Crystal  Space group  Method  Result
andalusite-type Al2GeO5  -  r²SCAN  volume of the conventional unit cell 361.6 Å³; number of atoms in the cell 32
Mn2GeRuO6  R-3  r2SCAN+U  volume of the conventional unit cell (hexagonal axes, 60 atoms) 644.4 Å³